AgBF₅ (space group P4/n); DFT (PBE); unit cell volume (14 atoms) 193.6 Å³; volume per atom 13.83 Å³
ZnGePAs (space group Cc); DFT (PBEsol); conventional cell volume 335.4 Å³; number of formula units Z 4; volume per atom 20.96 Å³
DyCuPb intermetallic (space group P6₃mc); DFT (PBEsol); cell volume V 131.7 Å³; number of atoms in the cell 6
zirconium nitride Zr₂N (space group I4₁/amd); DFT (PBEsol); volume of the unit cell (Z = 4) 192.1 Å³
indium aluminum arsenide InAl₃As₄ (space group P4̄m2); GFN1-xTB (tight binding); unit cell volume 181.0 Å³; number of atoms in the cell 8; volume per atom 22.63 Å³
zinc aluminum selenide ZnAl₂Se₄ (space group P4̄2m); SevenNet-l3i5 (machine-learned potential); unit cell volume 172.4 Å³; number of atoms in the cell 7
titanium molybdenum nitride TiMoN₂ (space group P6̄m2); r²SCAN+D3(BJ)+SOC; cell volume V (4 atoms) 38.38 Å³; volume per atom 9.595 Å³
sodium manganese tin oxide Na₂MnSnO₄ (space group P2/c); r²SCAN+U; unit cell volume (16 atoms) 189.8 Å³
barium strontium hafnium oxide Ba₂SrHf₃O₉ (space group P4/mmm); r2SCAN meta-GGA; volume of the conventional unit cell 215.6 Å³; number of formula units Z 1
LiSbF₆ (space group R3̄); r²SCAN+rVV10; unit cell volume (hexagonal axes, Z = 3) 289.0 Å³
ZnBa₂TeS₅ (space group Cmc2₁); r²SCAN+rVV10; volume of the unit cell 919.1 Å³; number of atoms in the cell 36
cesium cobalt iodide Cs₃CoI₅ (space group P6₃); DFT (PBE); cell volume V (Z = 2) 968.9 Å³